Simulation summary

ordered Ba0.5Sr0.5Te0.5Se0.5 (R3m, rhombohedral), 300 K by r²SCAN+rVV10 => median free path (heat carriers) 28 nm, median speed (heat carriers) 1.7 km/s, median lifetime (heat carriers) 14 ps
Fe6Ga6Mn (Immm, orthorhombic) by r2SCAN meta-GGA => plasma frequency 3.51 eV, rms Fermi velocity 4.48 ×10⁵ m/s, resistivity times mean free path 21.3 ×10⁻¹⁶ Ω m², lowest plasma frequency 2.86 eV, highest plasma frequency 4.40 eV, resistivity times mean free path along best axis 16.9 ×10⁻¹⁶ Ω m²
C2NiTb (Amm2, orthorhombic) by r2SCAN meta-GGA => plasma energy 3.2 eV, root mean square Fermi speed 0.41 ×10⁶ m/s, states of both spins at Fermi level 0.28 per eV per atom, electron phonon coupling lambda 0.55, transport electron phonon coupling 0.68, phonon energy below which half of the transport coupling lies 19 meV
AgAlCuPt (F-43m, cubic) by DFT (PBEsol) => lowest optical phonon at the zone centre (negative if imaginary) 118.5 cm⁻¹